DFT results

DFT-HSE06 run on anatase (titanium dioxide) finished: computed minimum direct energy gap = 4.022 eV [experiment: smallest direct gap = 3.5 eV (anatase)]
DFT-r2SCAN run on Pd2AgZn5 (I4/mmm) finished: mean Bader charge on palladium atoms = -0.56 e, mean Bader charge on silver atoms = -0.33 e, mean Bader charge on zinc atoms = 0.29 e
r2SCAN+rVV10 run on Mn2C (Pnnm) finished: formation energy per atom = -0.10 eV atom⁻¹
r2SCAN+rVV10 run on Ag2GeSeS2 (Cmc21) finished: G-modulus = 12 GPa, E = 33 GPa
DFT-PBEsol run on Zr3MoIr2 (Cmmm), on the lattice of Ti3MoIr2 finished: lowest optical phonon frequency at Γ (imaginary shown as negative) = 110.0 1/cm
r2SCAN+U run on vanadium monoxide (Pmmn), (101) surface, VO-terminated, with VO beneath finished: lowest empty surface level below the bottom of the conduction band = 1.45 eV, directionally averaged tensile surface stress = 2.3 N/m
DFT-PBEsol run on La3Au3Sb4 (I-43d), point defect Hg_Au, 1 out of 12 (remark: doubtful) finished: substitution energy = 1.04 eV
evGW@r2SCAN run on C4H11NO2S (Pmn21) finished: computed minimum direct energy gap = 10.31 eV
DFT-r2SCAN run on NiPd3 (P63/mmc) finished: DOS at the Fermi level = 0.83 per eV per atom
DFT-r2SCAN run on SnP2S6 (R3) finished: net magnetization = 0.00 μ_B/atom
r2SCAN+rVV10 run on NbTeSe (P-3m1) finished: D_calc = 6.58 g/cm^3, energy above the convex hull of competing phases = 21 meV/atom, crystal binding energy relative to isolated atoms = 4.76 eV atom⁻¹, total density of states (TDOS) at E_F = 0.23 per eV per atom
DFT-r2SCAN run on Zr3Mo (Imm2) (remark: metallic, and in good metals electrons carry most of the heat) finished: bulk-to-shear modulus ratio = 2.51, speed of sound (longitudinal) = 4.86 km s⁻¹, transverse sound velocity = 2.48 km s⁻¹, average sound velocity = 2.78 km s⁻¹, Debye temperature θ_D = 300 K, minimum lattice thermal conductivity = 0.72 W m-1 K-1
DFT-r2SCAN run on CaFeAuP (P4/nmm) finished: G-modulus = 33.9 GPa, E = 88.7 GPa, Poisson's ratio (μ) = 0.31, D_calc = 7.18 g/cm^3, bulk modulus −V(∂P/∂V) = 73.9 GPa, A^U = 1.7
r2SCAN+rVV10 run on CuAlS2(101)/CuGaS2(101) stack, lattice match 2 (remark: not checked against measurements) finished: ΔE_v (CuAlS2 relative to CuGaS2) = -0.19 eV, ΔE_c (CuAlS2 relative to CuGaS2) = 0.76 eV
r2SCAN+rVV10 run on Sr2PtO3 (Imm2) finished: G-modulus = 62 GPa, E = 158 GPa
r2SCAN+SOC run on BaPtS2 (Cmcm) (remark: The undoped crystal's own electrons and holes change the coefficient by 10 μV/K or more up to 10¹⁹ per cm³ at 300 K, up to 10²⁰ at 600 K and up to 10²⁰ at 900 K, and the second set's often at heavier doping and lower temperature too. Those values, of which some even have their sign reversed, hang on the gap, and on giving electrons and holes the same relaxation time. r2SCAN usually makes a gap too narrow. HSE06 gives these bands a gap of 0.92 eV) finished: intrinsic carrier conc. (T = 300 K) = 9.5e+17 cm⁻³, intrinsic carrier conc. (T = 600 K) = 2.3e+19 cm⁻³, intrinsic carrier conc. (T = 900 K) = 8.9e+19 cm⁻³
DFT-r2SCAN run on ZrRhPdAl (F-43m) finished: NN Rh–Al separation = 2.76 angstrom, NN Zr–Pd separation = 2.76 angstrom, NN Zr–Rh separation = 2.76 angstrom
r2SCAN+DMFT at 600 K with a fixed double counting run on Co7Ni (Fm-3m) finished: relative DMFT spectral weight of the magnetic ions at the poorer gap edge (taken as 0 for no gap or a gap set by a wide band) = 0.00 %, DMFT lasting moment m averaged over the Co sites = 0.60 μB
DFT-r2SCAN run on YZrGa4 (I-4m2) finished: ε_2^inter(0.5 eV) = 74, ε_2^inter(0.75 eV) = 22, ε_2^inter(1 eV) = 14, ε_2^inter(1.25 eV) = 15, ε_2^inter(1.5 eV) = 19, ε_2^inter(2 eV) = 19
DFT-HSE06 run on double perovskite Sr2YSbO6 finished: computed smallest direct band-gap energy E_g,dir = 5.92 eV, computed fundamental gap including spin–orbit effects = 5.86 eV, D_calc = 5.73 g/cm^3, energy above the convex hull of competing phases = -63 meV/atom
DFT-PBEsol run on LaNb2O6 (C2/m), (010) surface, film thickness 8.1 Å finished: surface ionization energy = 4.05 eV
DFT-r2SCAN run on Ti12Mo4N15 (P4/mmm), neutral point defect V_N, N-rich finished: formation enthalpy = 1.05 eV
DFT-r2SCAN run on CoGa3 (P42/mnm) finished: average linear coefficient of thermal expansion (CTE) at 1000 K = 11.0 ppm/K, average linear coefficient of thermal expansion (CTE) at 1300 K = 11.2 ppm/K
r2SCAN+rVV10 run on C21H13NOS2 (P-1) finished: computed smallest direct band-gap energy E_g,dir = 1.44 eV